Simulation summary

| crystal | space group | case | theory | frequency below which heat is carried (50%) [cm-1] | frequency below which heat is carried (90%) [cm-1] |
|---|---|---|---|---|---|
| ZnS | P6_3mc, No. 186 | calculated at 600 K | r2SCAN | 62 | 112 |
| CaCr2O4 | Pmmn, No. 59 | calculated at 300 K | r²SCAN+U | 90 | 242 |
| InGa3N4 | P-43m, No. 215 | calculated at 600 K | r2SCAN | 97 | 204 |
| GdCr3(BO3)4 | R32, No. 155 | calculated at 600 K | r²SCAN+U | 94 | 285 |
| Mg2CdTe3 | Cc, No. 9 | calculated at 300 K | r²SCAN+rVV10 | 22 | 63 |
| Gd2VO4(AsO4) | I-4m2, No. 119 | calculated at 300 K | r2SCAN | 62 | 139 |
| Na4Ag2AsP | Amm2, No. 38 | calculated at 300 K | r2SCAN | 42 | 121 |
| AgIrTeO6 | P-31c, No. 163 | calculated at 300 K | r2SCAN | 53 | 149 |